compound, space group, system, method, result
CaAu2GeSe4, I222, -, HSE06 + spin-orbit coupling, electrical conductivity per relaxation time σ/τ of the undoped material at 900 K 0.00037 ×10¹⁸ per Ω m s
trigonal HfTiSe2Te2, P3m1, at a pressure of 1.5 GPa, r²SCAN+rVV10, cell volume per atom 25.4 Å³ per atom
LaBiS, P4/nmm, -, r²SCAN+rVV10, average QTAIM charge of La 1.78 e; average QTAIM charge of Bi -0.44 e; average QTAIM charge of S -1.34 e
orthorhombic strontium iron oxide (Sr3Fe2O5), Immm, at 300 kelvin, r²SCAN+U, phonon frequency at 50% of cumulative κ_lat (grain size 100 nm) 98 1/cm; phonon frequency at 90% of cumulative κ_lat (grain size 100 nm) 282 1/cm
ErCuSn, P63/mmc, -, DFT-r2SCAN, Er 5d electron count per atom (filled states) 2.2; band center ε_5d − EF of occupied Er states -2.56 eV; Cu 3d electron count per atom (filled states) 9.7; band center ε_3d − EF of occupied Cu states -3.28 eV; Sn 5s electron count per atom (filled states) 1.3; band center ε_5s − EF of occupied Sn states -8.07 eV
Mg2Ni, I4/mmm, -, DFT-r2SCAN, mean Bader atomic volume of magnesium 7.6 Å³; mean Bader atomic volume of nickel 34.3 Å³
monoclinic NaVH3BP2O10, C2/c, -, r²SCAN+U, P 3p electron count per atom (filled states) 1.1; P 3p-band center vs. VBM (occupied states) -6.88 eV; O 2p electron count per atom (filled states) 5.0; O 2p-band center vs. VBM (occupied states) -4.72 eV
trigonal Cd4Hg2S5Se, P3m1, -, DFT-HSE06, calculated largest spacing between adjacent energy levels near the Fermi level 0.850 eV; calculated occupied-unoccupied gap 0.850 eV
monoclinic Ca-Mg-Ni compound Ca3MgNi2, C2/m, -, r²SCAN+rVV10, cell volume per atom 26.6 Å³ per atom
I4/mmm TiAl3(001) on P63/mmc Zr3Al3C5(0001), -, -, r²SCAN+rVV10, separation work 2.81 J/m^2; smallest cross-interface atomic separation 2.62 Å; contact potential 1.52 eV
trigonal SrPtTeO6, P312, -, DFT-r2SCAN, largest longitudinal piezoelectric stress constant 0.24 C m⁻²; largest longitudinal piezoelectric charge coefficient 2.5 pC/N; max. piezo charge constant d (shear mode) 5.4 pC/N; magnitude of the hydrostatic piezoelectric coefficient dh 0.0 pC/N; max. longitudinal piezo voltage constant g 29.0 mV m/N; square of the maximum thickness-mode electromechanical coupling factor 0.3 %
SrPt3Al2, P6/mmm, -, HSE06 + spin-orbit coupling, S_undoped(300 K) with DOS scattering 2 μV/K; S_undoped(600 K) with DOS scattering 4 μV/K; S_undoped(900 K) with DOS scattering 0 μV/K